Computed values

Q: What does DFT (PBEsol) give for the V-Ru compound V11Ru (space group Immm, No. 71)?
A: The ΔEf is -0.12 eV/atom.

Q: What does DFT-LDA give for CaMg7O8 (calcium magnesium oxide) (space group P3m1, No. 156) (remark: doubtful: it includes the strain energy of another functional's geometry)?
A: The ΔEf is -2.99 eV/atom.